Computed values

LDA run on CdZnSe2 [R3m] finished: cell volume V (hexagonal axes) = 293.1 Å³, number of atoms in the cell = 12
rVV10 run on Hf₂ZrS₄Te₂ [#12] finished: unit-cell volume = 474.9 Å³, number of formula units Z = 2
revTPSS run on Ga₂NSb [#156] finished: cell volume = 214.6 Å³, number of formula units Z = 3
r2SCAN+rVV10 run on Al₄AsP₃ [#38] finished: volume of the unit cell = 336.0 Å³, number of formula units Z = 2, volume per atom = 21.00 Å³
PET-MAD-S 1.6 (machine-learned potential) run on Hg3SSeTe [P3m1] finished: unit-cell volume (6 atoms) = 182.3 Å³, volume per atom = 30.38 Å³
r²SCAN run on zinc blende SiGe [#216] finished: conventional cell volume (8 atoms) = 170.4 Å³
r2SCAN+rVV10 run on LiAlCl4 [Cmcm] finished: conventional cell volume = 541.4 Å³, number of formula units Z = 4
r2SCAN+U+rVV10 run on Rb₃Cu₂MnBr₈ [#164] finished: unit cell volume (14 atoms) = 440.6 Å³, volume per atom = 31.47 Å³
GGA-PBEsol run on Sr₃Zn [#123] finished: cell volume V (Z = 1) = 157.2 Å³, volume per atom = 39.30 Å³
r2SCAN+rVV10 run on Fr₅Br₄F [#79] finished: unit-cell volume (20 atoms) = 903.4 Å³, volume per atom = 45.17 Å³
r2SCAN+SOC run on ScTiAg8 [P4/m] finished: cell volume V (10 atoms) = 172.4 Å³
GGA-PBE run on HfMoNi2Si8 [P2/m] finished: conventional cell volume = 181.5 Å³, number of formula units Z = 1
SevenNet-l3i5 (machine-learned potential) run on Sn2InTaO6 [P4/mmm] finished: cell volume = 140.7 Å³, number of atoms in the cell = 10
GGA-PBEsol run on YZn₄Ga [#65] finished: cell volume V (12 atoms) = 198.2 Å³
r2SCAN+rVV10 run on La₂ZnNiS₅ [#130] finished: volume of the conventional unit cell (36 atoms) = 839.9 Å³
r2SCAN+U+rVV10 run on BiCo2GaO5 [Pca21] finished: conventional cell volume (72 atoms) = 928.8 Å³